formula  space group  functional  remark  result
ordered Ag5Si0.5Ge0.5  Imm2, #44  PBEsol  -  volume of the conventional unit cell (24 atoms) 395.0 Å³
NbTiAl10  P312, #149  r²SCAN  -  cell volume V (12 atoms) 191.8 Å³
RuPtGa2  Fm-3m, #225  CHGNet 0.3.0 (machine-learned potential)  -  unit cell volume 232.8 Å³; number of atoms in the cell 16; volume per atom 14.55 Å³
CdZnTe2  Pmc21, #26  PET-OMAD-S (machine-learned potential)  -  volume of the unit cell 248.1 Å³; number of formula units Z 2
MoIr3Ni2  C2/m, #12  HSE06  -  volume of the unit cell 157.8 Å³; number of atoms in the cell 12
LiTa3Os4  I41/amd, #141  r²SCAN  -  cell volume 487.0 Å³; number of atoms in the cell 32
SnReS4  C2/m  r2SCAN+rVV10  -  cell volume (Z = 2) 256.5 Å³
PdTe2 (palladium ditelluride)  Pa-3, #205  LDA  -  volume of the conventional unit cell (12 atoms) 280.9 Å³; volume per atom 23.41 Å³
ZrNbFe2P2  Pmn21  r²SCAN  -  unit-cell volume 158.1 Å³; number of atoms in the cell 12
Heusler MnFe2Ge  -  PBE  not the ground state  conventional cell volume (Z = 4) 184.2 Å³
Th3P4-type Nd3Te4  -  r2SCAN+rVV10  -  volume of the conventional unit cell (28 atoms) 857.6 Å³
HgZn2In2I6  P-1  r2SCAN+rVV10  -  conventional cell volume 404.9 Å³; number of atoms in the cell 11
Y2WOs3Si4  C222, #21  r²SCAN  -  unit cell volume 339.2 Å³; number of formula units Z 2
CsInTe  Pnma, #62  r2SCAN+rVV10  -  volume of the conventional unit cell 500.8 Å³; number of atoms in the cell 12; volume per atom 41.73 Å³
Rb2AuBi  Cmcm, #63  r²SCAN  -  cell volume V (16 atoms) 637.3 Å³
Ni2In  Cmcm, #63  r²SCAN  -  unit cell volume (Z = 4) 162.4 Å³; volume per atom 13.53 Å³
NaBiTi2O6  P4mm  MACE-MPA-0 (machine-learned potential)  doubtful: it relaxed to a cell whose proportions differ from the given one's by over 8%  conventional cell volume 135.6 Å³; number of formula units Z 1; volume per atom 13.56 Å³
ordered Mg2IrSn0.5Ge0.5  P-6m2, #187  r²SCAN  -  conventional cell volume 146.2 Å³; number of atoms in the cell 8
SrPdSb  P63/mmc, #194  PET-OMat-S (machine-learned potential)  -  volume of the unit cell 167.1 Å³; number of formula units Z 2
RbScI4O12  C2, #5  r²SCAN  -  volume of the unit cell (36 atoms) 606.8 Å³
Ce2FeO2S2  C2/m  r²SCAN  -  unit cell volume (14 atoms) 251.7 Å³
TaWCrC  P-3m1, #164  PET-MAD-S 1.6 (machine-learned potential)  -  volume of the unit cell (Z = 2) 104.6 Å³
V2CSn MAX phase  P63/mmc  HSE06  -  volume of the unit cell (8 atoms) 106.3 Å³
AgInSe2 (silver indium selenide)  Imma, #74  r²SCAN  -  unit cell volume (Z = 8) 719.2 Å³